* Ag2MgGeSe2Te2 in No. 5, on the lattice of Ag2CdGeSe2Te2: HISS computed bandgap energy 1.41 eV